Simulation summary

crystal; space group; theory; total magnetic moment [μB per formula unit]
Ba4AlSe5; P-1; r2SCAN+rVV10; 0.00